{"compound": "FrK4I5", "space_group": "Immm", "method": "r2SCAN shifted to the HSE06 gap with spin–orbit coupling", "onset of direct absorption at 1 per μm [eV]": 4.52, "calculated onset above band gap [eV]": 0.03, "onset of direct absorption at 10 per μm [eV]": 5.46, "direct absorption at 589 nm [per μm]": 0.00, "efficiency of an ideal solar cell 0.5 μm thick by direct absorption [%]": 0.0}
{"compound": "Mg2Zr5O12", "space_group": "P-1", "method": "HSE06", "calculated least direct gap [eV]": 5.72, "calculated band gap with spin-orbit coupling [eV]": 5.70}